Computed values

According to PBEsol, GeSnV [P3$_2$12, No. 153] has a volume of the unit cell of 150.0 Å³, a number of atoms in the cell of 9 and a volume per atom of 16.67 Å³.
At the PBE+U level, Cu$_2$MnO$_5$Sr$_2$ [Cmmm, No. 65] shows a volume of the unit cell (Z = 2) of 283.4 Å³.